DFT-LDA run on Y2ScGaN4 (P4mm) finished: volume of the conventional unit cell (8 atoms) = 98.29 Å³, volume per atom = 12.29 Å³
r2SCAN meta-GGA run on La₂Ni₃Rh intermetallic (R3̄m) finished: volume of the conventional unit cell (hexagonal axes) = 302.8 Å³, number of atoms in the cell = 18, volume per atom = 16.82 Å³
GFN1-xTB (tight binding) run on SnPbGe₇Si (Cm) finished: volume of the conventional unit cell = 523.4 Å³, number of atoms in the cell = 20
vdW-DF2 run on rhodium oxide RhO₂ (R3̄m) finished: volume of the conventional unit cell (hexagonal axes, 9 atoms) = 114.5 Å³
DFT (PBE) run on LiZrCo4 (F-43m) finished: volume of the conventional unit cell = 312.2 Å³, number of formula units Z = 4
r2SCAN meta-GGA run on V3Ni (Pm-3n) finished: volume of the conventional unit cell = 99.92 Å³, number of formula units Z = 2
r2SCAN meta-GGA run on SrCaCo₄GaB₃ (C2) finished: volume of the conventional unit cell = 274.7 Å³, number of formula units Z = 2
PET-OMAD-S (machine-learned potential) run on TiTaSi4 (F222) finished: volume of the conventional unit cell = 338.1 Å³, number of atoms in the cell = 24
r2SCAN+rVV10 run on Hf₂ZrTa₃Cr₆ intermetallic (Cmmm) finished: volume of the conventional unit cell = 382.6 Å³, number of atoms in the cell = 24, volume per atom = 15.94 Å³
r2SCAN meta-GGA run on huntite-type GdAl₃(BO₃)₄ finished: volume of the conventional unit cell (hexagonal axes, Z = 3) = 544.2 Å³
r2SCAN+rVV10 run on C₁₀H₈Cl₂Cu₂N₂ (P1̄) finished: volume of the conventional unit cell = 531.8 Å³, number of atoms in the cell = 48
r2SCANh run on cadmium uranium oxide CdUO₄ (P2₁/c) finished: volume of the conventional unit cell (12 atoms) = 174.4 Å³